Simulation summary

Compound & Space group & Method & ΔH$_{f}$ [eV per atom] \\
\hline
tetragonal LiSr$_{2}$GaAs$_{2}$F$_{2}$ & No. 115 & r²SCAN & -2.2 \\
monoclinic NiSnSb$_{2}$S$_{6}$ & No. 14 & r2SCAN+rVV10 & -0.4 \\